First-principles data

crystal & symmetry & case & method & remark & result & expt. \\
\hline
AuHf$_{4}$C$_{2}$N & R$\bar{3}$m, rhombohedral & - & DFT (r2SCAN) & - & mean Bader charge (Hf) 1.95 e; mean Bader charge (Au) -1.41 e; mean Bader charge (C) -2.22 e; mean Bader charge (N) -1.94 e & - \\
CaKP & P$\bar{6}$2m, hexagonal & - & hybrid DFT (HSE06) & - & electron effective mass 0.17 electron masses & - \\
hexagonal cadmium selenide (10$\bar{1}$0) deposited on rubidium hexachloroplumbate (111) & - & - & r2SCAN+rVV10 with HSE06 band edges & - & valence offset (film less substrate) 1.78 eV; conduction offset (film less substrate) 0.96 eV & - \\
Mo5B6 & Cmmm & - & DFT (r2SCAN) & - & bulk modulus 324 GPa & - \\
Bi2O2S & P-3m1 & - & DD-RSH-CAM & - & calculated smallest direct gap 2.930 eV & - \\
K$_{2}$FeAs$_{2}$O$_{8}$ & P$\bar{3}$, trigonal & - & r2SCAN+U & - & mean Bader basin volume (K) 20.1 Å³; mean Bader basin volume (Fe) 6.9 Å³; mean Bader basin volume (As) 7.7 Å³; mean Bader basin volume (O) 15.7 Å³ & - \\
NbSbO4 & Pnna & - & hybrid DFT (HSE06) & - & calculated least direct gap 3.74 eV; calculated band gap with spin-orbit coupling 3.55 eV; calculated least direct gap with spin-orbit coupling 3.73 eV & NbSbO4 (Pna21): band gap 3.1 eV (powder), band gap 3.12 eV (powder) \\
iron digermanide & I4/mcm, tetragonal & substitutional Ru on the Fe site, 1 out of 8 & PBEsol+DMFT & - & largest lasting moment of a d shell in the paramagnet 1.177 μB; largest instantaneous moment of a d shell 1.994 μB & - \\
PoBiBr & P3m1, trigonal & +3% strain applied along the [11$\bar{2}$0] axis & r2SCAN+D3(BJ) & - & volume 36.2 Å³ per atom & - \\
calcium carbide & I4/mmm, tetragonal & (001) facet, terminated by C over Ca & DFT (r2SCAN) & - & surface energy 0.65 J/m² & - \\
Al$_{5}$Ir$_{2}$Sr & Immm, orthorhombic & - & DFT (r2SCAN) & - & interband ε2 (3 eV) 8.9; interband ε2 (5 eV) 7.1 & - \\
Cd$_{2}$Ir & Fm$\bar{3}$m, cubic & - & N12 & without LO-TO splitting & highest zone-center phonon 146 cm⁻¹ & - \\
Ga$_{4}$Rh$_{3}$NiCa$_{2}$ & P$\bar{4}$m2, tetragonal & - & DFT (r2SCAN) & - & nearest neighbours (Ni–Ga) 2.43 Å; nearest neighbours (Rh–Ga) 2.43 Å; nearest neighbours (Ca–Ga) 3.18 Å & - \\
BaAg$_{3}$Na$_{4}$F$_{12}$ & Im$\bar{3}$, cubic & - & DFT (r2SCAN) & - & other spins edge below the valence band top 0.84 eV; other spins edge above the conduction band bottom 3.14 eV & - \\
CdAgPS$_{4}$ & I$\bar{4}$, tetragonal & - & TPSS & doubtful: it includes the strain energy of another functional's geometry & formation energy -0.30 eV per atom & - \\
Ni$_{5}$Se$_{4}$O$_{12}$Cl$_{2}$ & P$\bar{1}$, triclinic & - & r2SCAN+U & - & calculated least direct gap 3.21 eV & - \\
ordered Ta$_{0.3}$Nb$_{0.7}$ & C2/m, monoclinic & - & DFT (PBEsol) & - & density of states within about 0.2 eV of the Fermi level 1.408 states/eV per atom; shear modulus (Hill average) 45.33 GPa; Young's modulus (Hill average) 126.0 GPa; Poisson's ratio (Hill average) 0.390; longitudinal speed of sound in a polycrystal 4.712 km/s; transverse speed of sound in a polycrystal 2.004 km/s & - \\
SnSb$_{2}$Te & R$\bar{3}$m, rhombohedral & - & r2SCAN+rVV10 & - & density 6.35 g/cm³; energy above competing phases 10 meV/atom; cohesive energy 3.02 eV/atom; states at Fermi level 0.04 per eV per atom & - \\
alpha-quartz SiO2 & P3221 & +4.5% shear strain between [1-100] and [0001] & hybrid DFT (HSE06) & - & mean distance to the nearest neighbour 1.608 Å; shortest distance from O to its first shell of neighbours 1.602 Å; longest distance from O to its first shell of neighbours 1.617 Å & - \\
In$_{4}$Ir & Im$\bar{3}$m, cubic & - & PET-OMat-S (machine-learned potential) & without LO-TO splitting & highest zone-center phonon 202 cm⁻¹ & - \\
Pd$_{4}$BaAs$_{3}$ & P4/mmm, tetragonal & - & DFT (r2SCAN) & - & colour CIELAB (L*) 80; colour CIELAB (a*) 0.00; colour CIELAB (b*) 20; colour CIELAB (C*) 20 & - \\
CoMn2O6 & C2/m & - & r2SCAN+U+rVV10 & - & bulk modulus 76 GPa & - \\
AlY$_{2}$Ge$_{2}$ & Immm, orthorhombic & - & DFT (r2SCAN) & - & electrons per atom (filled shells, Y 4d) 2.1; band centre from the Fermi level (filled shells, Y 4d) -1.96 eV; electrons per atom (filled shells, Al 3p) 2.1; band centre from the Fermi level (filled shells, Al 3p) -3.32 eV; electrons per atom (filled shells, Ge 4s) 1.3; band centre from the Fermi level (filled shells, Ge 4s) -8.68 eV & - \\
CaLaIrPt & Amm2 & - & DFT (PBEsol) & - & lattice constant a 4.174 Å; lattice constant b 3.984 Å; lattice constant c 10.93 Å; density 10.35 g/cm³; mean distance to the nearest neighbour 2.838 Å & - \\